compound	symmetry	functional	G-modulus [GPa]	Young's modulus [GPa]	Poisson ratio	density ρ [g cm⁻³]	hydrostatic bulk modulus [GPa]	universal elastic anisotropy index
Y2Pt4In3Si	P-4m2	DFT (r2SCAN)	26.0	72.9	0.40	10.8	121	1.1